First-principles data

Q: What does DFT (r2SCAN) give for CaTiNi2 (space group P4/mmm)?
A: The energy above hull (E_hull) is 131 meV/atom, the cohesion energy is 4.22 eV atom⁻¹, the N(EF) is 0.69 per eV per atom, the unenhanced Sommerfeld coefficient γ is 6.48 mJ/(mol K²) and the mass density is 5.24 g/cm^3.

Task: estimate the r²SCAN+rVV10 result for KTl2TcI8 (space group P2/m).
Answer: energy above hull (E_hull) 63 meV/atom, cohesion energy 2.56 eV atom⁻¹, N(EF) 0.55 per eV per atom, unenhanced Sommerfeld coefficient γ 15.6 mJ/(mol K²), mass density 5.46 g/cm^3 and formation enthalpy with spin-orbit coupling -0.540 eV atom⁻¹

Q: What does DFT (r2SCAN) give for MnPd3In2 (space group Cmmm)?
A: The energy above hull (E_hull) is 14 meV/atom, the cohesion energy is 3.94 eV atom⁻¹, the N(EF) is 0.31 per eV per atom, the unenhanced Sommerfeld coefficient γ is 4.44 mJ/(mol K²) and the mass density is 10.04 g/cm^3.

Q: What does DFT (r2SCAN) give for Zr2SiSb3 (space group P-4m2)?
A: The energy above hull (E_hull) is 13 meV/atom, the cohesion energy is 4.58 eV atom⁻¹, the N(EF) is 0.27 per eV per atom, the unenhanced Sommerfeld coefficient γ is 3.78 mJ/(mol K²), the mass density is 7.18 g/cm^3 and the formation enthalpy with spin-orbit coupling is -0.634 eV atom⁻¹.

Task: estimate the DFT (r2SCAN) result for Th3B2N3 (space group Cmmm).
Answer: energy above hull (E_hull) 21 meV/atom, cohesion energy 6.99 eV atom⁻¹, N(EF) 0.32 per eV per atom, unenhanced Sommerfeld coefficient γ 6.08 mJ/(mol K²), mass density 10.88 g/cm^3 and formation enthalpy with spin-orbit coupling -1.413 eV atom⁻¹

Task: estimate the DFT (r2SCAN) result for Ca5Rh2Ag2 (space group Cmce).
Answer: energy above hull (E_hull) 60 meV/atom, cohesion energy 3.29 eV atom⁻¹, N(EF) 0.47 per eV per atom, unenhanced Sommerfeld coefficient γ 10.08 mJ/(mol K²) and mass density 4.51 g/cm^3

Q: What does DFT (r2SCAN) give for Li4Au2ZnSn (space group P-4m2)?
A: The energy above hull (E_hull) is 4 meV/atom, the cohesion energy is 2.73 eV atom⁻¹, the N(EF) is 0.30 per eV per atom, the unenhanced Sommerfeld coefficient γ is 5.60 mJ/(mol K²), the mass density is 7.94 g/cm^3 and the formation enthalpy with spin-orbit coupling is -0.502 eV atom⁻¹.

Task: estimate the DFT (r2SCAN) result for Nb2CrSi6 (space group C222).
Answer: energy above hull (E_hull) 65 meV/atom, cohesion energy 5.31 eV atom⁻¹, N(EF) 0.15 per eV per atom, unenhanced Sommerfeld coefficient γ 3.15 mJ/(mol K²) and mass density 5.44 g/cm^3

Task: estimate the DFT (r2SCAN) result for Y3Fe2Ge3 (space group Cmcm).
Answer: energy above hull (E_hull) 77 meV/atom, cohesion energy 4.82 eV atom⁻¹, N(EF) 0.46 per eV per atom, unenhanced Sommerfeld coefficient γ 8.72 mJ/(mol K²) and mass density 6.24 g/cm^3

Task: estimate the DFT (r2SCAN) result for Sc3Mn2Ga6 (space group Pnma).
Answer: energy above hull (E_hull) 4 meV/atom, cohesion energy 3.76 eV atom⁻¹, N(EF) 0.44 per eV per atom, unenhanced Sommerfeld coefficient γ 11.6 mJ/(mol K²) and mass density 5.96 g/cm^3

Q: What does r²SCAN+rVV10 give for La4SiAsS2 (space group P2/m)?
A: The energy above hull (E_hull) is 23 meV/atom, the cohesion energy is 5.77 eV atom⁻¹, the N(EF) is 0.27 per eV per atom, the unenhanced Sommerfeld coefficient γ is 5.04 mJ/(mol K²) and the mass density is 5.41 g/cm^3.

Task: estimate the DFT (r2SCAN) result for EuVO3Cl (space group P2_1/c).
Answer: energy above hull (E_hull) 0.0 meV/atom, cohesion energy 5.65 eV atom⁻¹, N(EF) 0.83 per eV per atom, unenhanced Sommerfeld coefficient γ 11.70 mJ/(mol K²) and mass density 5.33 g/cm^3